Simulation summary

At the r2SCAN+rVV10 with HSE06 band edges level, cubic CaF$_2$ (110) grown on cubic La$_2$Zr$_2$O$_7$ (110) shows a valence band offset of CaF$_2$ with respect to La$_2$Zr$_2$O$_7$ of -2.39 eV and a conduction band offset of CaF$_2$ with respect to La$_2$Zr$_2$O$_7$ of 1.56 eV. At the r2SCAN+rVV10 with HSE06 band edges level, cubic YN (100) grown on tetragonal Ca$_2$ZnN$_2$ (001) shows a valence band offset of YN with respect to Ca$_2$ZnN$_2$ of 0.0429 eV and a conduction band offset of YN with respect to Ca$_2$ZnN$_2$ of -0.491 eV. According to r2SCAN+rVV10 with HSE06 band edges, tetragonal BiOCl (001) grown on orthorhombic CaZrO$_3$ (010) has a valence band offset of BiOCl with respect to CaZrO$_3$ of -1.66 eV and a conduction band offset of BiOCl with respect to CaZrO$_3$ of -3.93 eV. At the r2SCAN+rVV10 with HSE06 band edges level, hexagonal GaN (11$\bar{2}$0) grown on monoclinic HfSe$_3$ (001) shows a valence band offset of GaN with respect to HfSe$_3$ of -0.533 eV and a conduction band offset of GaN with respect to HfSe$_3$ of 1.84 eV.